DFT results

| compound | space group | functional | image contrast of the mask's dense lines [%] | best focus (BF) difference between two pitches on the photomask [nm] |
|---|---|---|---|---|
| BiPdSe | F-43m | Meep, on r²SCAN | 94.0 | 9.7 |